Calculations on the lithium interstitial (Li$_{\mathrm{i}}$) in ordered Mg$_{0.25}$Hg$_{0.75}$Se (#215) with the study of a defect (r2SCAN+rVV10, against HSE06's band edges) yield a ΔH$_f$ of the defect at E$_F$ = E$_{VBM}$ + E$_g$/2 in its most favorable growth limit of -0.30 eV and a ΔE$_f$ of the interstitial (E$_F$ at mid-gap, μ of the pure element) of -2.17 eV. Calculations on a chlorine atom occupying an oxygen lattice site (Cl$_{\mathrm{O}}$) in orthorhombic CaGeO$_3$ perovskite with the study of a defect (r2SCAN, against HSE06's band edges) yield a ΔH$_f$ of the defect at E$_F$ = E$_{VBM}$ + E$_g$/2 in its most favorable growth limit of 2.50 eV. Calculations on the iron interstitial (Fe$_{\mathrm{i}}$) in Ag$_2$GeO$_3$ (#19) with the study of a defect (r2SCAN, against HSE06's band edges) yield a ΔH$_f$ of the defect at E$_F$ = E$_{VBM}$ + E$_g$/2 in its most favorable growth limit of 3.11 eV and a ΔE$_f$ of the interstitial (E$_F$ at mid-gap, μ of the pure element) of -0.54 eV. With the study of a defect (r2SCAN, against HSE06's band edges), we obtain for a sodium atom occupying a zinc lattice site (Na$_{\mathrm{Zn}}$) in alpha-V$_2$Zn$_2$O$_7$ (#15) a ΔH$_f$ of the defect at E$_F$ = E$_{VBM}$ + E$_g$/2 in its most favorable growth limit of 1.05 eV. Calculations on a nitrogen atom occupying an oxygen lattice site (N$_{\mathrm{O}}$) in beta-HfB$_2$O$_5$ with the study of a defect (r2SCAN, against HSE06's band edges) yield a ΔH$_f$ of the defect at E$_F$ = E$_{VBM}$ + E$_g$/2 in its most favorable growth limit of 2.18 eV. Calculations on the hydrogen interstitial (H$_{\mathrm{i}}$) in Nb$_2$Sr$_2$SiO$_7$ (#29) with the study of a defect (r2SCAN, against HSE06's band edges) yield a ΔH$_f$ of the defect at E$_F$ = E$_{VBM}$ + E$_g$/2 in its most favorable growth limit of 0.15 eV. Calculations on the hydrogen interstitial (H$_{\mathrm{i}}$) in CuRb$_2$I$_3$ (#62) with the study of a defect (r2SCAN, against HSE06's band edges) yield a ΔH$_f$ of the defect at E$_F$ = E$_{VBM}$ + E$_g$/2 in its most favorable growth limit of 1.80 eV and a H⁺ interstitial formation energy at the valence band edge of 0.91 eV. With the study of a defect (r2SCAN, against HSE06's band edges), we obtain for the potassium interstitial (K$_{\mathrm{i}}$) in delafossite AlCuO$_2$ (#166) a ΔH$_f$ of the defect at E$_F$ = E$_{VBM}$ + E$_g$/2 in its most favorable growth limit of 5.45 eV. With the study of a defect (r2SCAN+rVV10, against HSE06's band edges), we obtain for the hydrogen interstitial (H$_{\mathrm{i}}$) in In$_3$AsSe$_6$ (#2) a ΔH$_f$ of the defect at E$_F$ = E$_{VBM}$ + E$_g$/2 in its most favorable growth limit of 1.07 eV. With the study of a defect (r2SCAN, against HSE06's band edges), we obtain for a magnesium atom occupying a bismuth lattice site (Mg$_{\mathrm{Bi}}$) in orthorhombic WBi$_2$O$_6$ (#29) a ΔH$_f$ of the defect at E$_F$ = E$_{VBM}$ + E$_g$/2 in its most favorable growth limit of 1.42 eV. With the study of a defect (r2SCAN+rVV10, against HSE06's band edges), we obtain for Ge on As's site in Cd2SnSiAs4 (I-4) a ΔH$_f$ of the defect at E$_F$ = E$_{VBM}$ + E$_g$/2 in its most favorable growth limit of 0.91 eV.